r2SCAN+rVV10 predicts that orthorhombic Ba2GaSb2 (space group Ibam) has an imaginary dielectric function ε_2 (interband only) at 3 eV of 11 and an imaginary dielectric function ε_2 (interband only) at 5 eV of 7.4.